DFT results

r²SCAN+rVV10 with HSE06 band edges gives the 2D heterostructure Mo0.25W0.75Se2/WSi2N4 an electron barrier from the lower sheet into the upper of -0.617 eV.